Calculated properties

DFT-LDA run on CsAgAu2Se2 (C2/m, monoclinic), point defect Va_Au[0], 36-atom supercell, referenced to the pure elements (remark: doubtful: it includes the strain energy of another functional's geometry) finished: formation energy = 1.0 eV